Computed values

orthorhombic strontium tin oxide (Pnma), holes; HSE06+SOC; maximum S²σ/τ at room temperature 19 ×10¹⁰ W/(m K² s); maximum S²σ/τ at 600 K 37 ×10¹⁰ W/(m K² s); maximum S²σ/τ at 900 K 44 ×10¹⁰ W/(m K² s)
Li2BeH4 (lithium tetrahydridoberyllate) (P2_1/c), electrons; r²SCAN+SOC; maximum S²σ/τ at room temperature 3.7 ×10¹⁰ W/(m K² s); maximum S²σ/τ at 600 K 10 ×10¹⁰ W/(m K² s); maximum S²σ/τ at 900 K 16 ×10¹⁰ W/(m K² s)
Ba3In2(PO4)4 (P21/c), electrons; HSE06+SOC; maximum S²σ/τ at room temperature 2.9 ×10¹⁰ W/(m K² s); maximum S²σ/τ at 600 K 8.0 ×10¹⁰ W/(m K² s); maximum S²σ/τ at 900 K 15 ×10¹⁰ W/(m K² s)
rock-salt rubidium fluoride (Fm-3m), holes; HSE06+SOC; maximum S²σ/τ at room temperature 68 ×10¹⁰ W/(m K² s); maximum S²σ/τ at 600 K 92 ×10¹⁰ W/(m K² s); maximum S²σ/τ at 900 K 93 ×10¹⁰ W/(m K² s)
As4BeMgSn2 (I-4), electrons; HSE06+SOC; (PF/τ)_max (300 K, abs(S) ≥ 100 μV/K) 5.4 ×10¹⁰ W/(m K² s); (PF/τ)_max (600 K, abs(S) ≥ 100 μV/K) 17 ×10¹⁰ W/(m K² s)
Cu2MgSe2 (R-3m), electrons; r²SCAN+SOC (remark: The undoped crystal's own electrons and holes change the coefficient by 10 μV/K or more up to 10¹⁸ per cm³ at 900 K, and the second set's often at heavier doping and lower temperature too. Those values hang on the gap, and on giving electrons and holes the same relaxation time. r2SCAN usually makes a gap too narrow. HSE06 gives these bands a gap of 1.27 eV); maximum S²σ/τ at room temperature 1.2 ×10¹⁰ W/(m K² s); maximum S²σ/τ at 600 K 3.4 ×10¹⁰ W/(m K² s); maximum S²σ/τ at 900 K 6.1 ×10¹⁰ W/(m K² s)
CaO12S3Ti (R3c), holes; r²SCAN+SOC (remark: The holes are so heavy that they may hop rather than move in bands, which the calculation assumes); maximum S²σ/τ at room temperature 6.5 ×10¹⁰ W/(m K² s); maximum S²σ/τ at 600 K 5.3 ×10¹⁰ W/(m K² s); maximum S²σ/τ at 900 K 4.8 ×10¹⁰ W/(m K² s)
LiTaO3 (lithium metatantalate) (Pnma), electrons; HSE06+SOC; maximum S²σ/τ at room temperature 4.3 ×10¹⁰ W/(m K² s); maximum S²σ/τ at 600 K 12 ×10¹⁰ W/(m K² s); maximum S²σ/τ at 900 K 20 ×10¹⁰ W/(m K² s)
AsOSbSr4 (I4mm), holes; HSE06+SOC; maximum S²σ/τ at room temperature 5.6 ×10¹⁰ W/(m K² s); maximum S²σ/τ at 600 K 14 ×10¹⁰ W/(m K² s); maximum S²σ/τ at 900 K 22 ×10¹⁰ W/(m K² s)
O12Y4Zr3 (P-1), holes; HSE06+SOC; maximum S²σ/τ at room temperature 15 ×10¹⁰ W/(m K² s); maximum S²σ/τ at 600 K 19 ×10¹⁰ W/(m K² s); maximum S²σ/τ at 900 K 19 ×10¹⁰ W/(m K² s)
Sn3TeS8 (R-3m), electrons; HSE06+SOC; maximum S²σ/τ at room temperature 5.6 ×10¹⁰ W/(m K² s); maximum S²σ/τ at 600 K 15 ×10¹⁰ W/(m K² s); maximum S²σ/τ at 900 K 28 ×10¹⁰ W/(m K² s)
MgO4RhSc (Imma), holes; HSE06+SOC; maximum S²σ/τ at room temperature 5.3 ×10¹⁰ W/(m K² s); maximum S²σ/τ at 600 K 17 ×10¹⁰ W/(m K² s); maximum S²σ/τ at 900 K 27 ×10¹⁰ W/(m K² s)
F6PdSr2 (Cmce), electrons; HSE06+SOC (remark: The electrons are so heavy that they may hop rather than move in bands, which the calculation assumes); maximum S²σ/τ at room temperature 3.3 ×10¹⁰ W/(m K² s); maximum S²σ/τ at 600 K 1.9 ×10¹⁰ W/(m K² s); maximum S²σ/τ at 900 K 1.3 ×10¹⁰ W/(m K² s)
SrO2 (strontium dioxide) (Pnma), electrons; HSE06+SOC; maximum S²σ/τ at room temperature 14 ×10¹⁰ W/(m K² s); maximum S²σ/τ at 600 K 41 ×10¹⁰ W/(m K² s); maximum S²σ/τ at 900 K 68 ×10¹⁰ W/(m K² s)
Lu3O7Ta (P-1), electrons; r²SCAN+SOC; maximum S²σ/τ at room temperature 9.3 ×10¹⁰ W/(m K² s); maximum S²σ/τ at 600 K 17 ×10¹⁰ W/(m K² s); maximum S²σ/τ at 900 K 21 ×10¹⁰ W/(m K² s)
Hf2TiNi2Pd2As4 (Pm), holes; HSE06+SOC; maximum S²σ/τ at room temperature 3.3 ×10¹⁰ W/(m K² s); maximum S²σ/τ at 600 K 5.8 ×10¹⁰ W/(m K² s); maximum S²σ/τ at 900 K 5.6 ×10¹⁰ W/(m K² s)